WMoV4Ti2Ge4 (Cm) was studied in HSE06 hybrid DFT, where its volume of the conventional unit cell equals 355.0 Å³ and its number of formula units Z equals 2.
NbTiO4 (Cmmm) was studied in PET-MAD-S 1.6 (machine-learned potential), where its unit cell volume equals 133.1 Å³ and its number of atoms in the cell equals 12.
Within PW91, ScAlO3 (scandium aluminate) (Pm-3m) is found to have a cell volume (5 atoms) of 48.31 Å³.
Within PET-MAD-S 1.6 (machine-learned potential), AuLuSi (P-6m2) (remark: doubtful: it relaxed to a cell whose proportions differ from the given one's by over 8%) is found to have a unit cell volume of 116.0 Å³ and a number of formula units Z of 2.
InSc4GeC2 (P-6m2) was studied in DFT (PBEsol), where its unit cell volume equals 137.1 Å³, its number of atoms in the cell equals 8 and its volume per atom equals 17.14 Å³.
Ge2BiSb3Se8 (Pm) was studied in rev-vdW-DF2, where its cell volume (Z = 1) equals 368.9 Å³.
NbCs3Se4 (Pnma) was studied in HSE06 hybrid DFT, where its cell volume equals 1317 Å³ and its number of formula units Z equals 4.
Cu3Pt (Pm-3m) was studied in DFT (PBE), where its unit cell volume equals 51.82 Å³ and its number of formula units Z equals 1.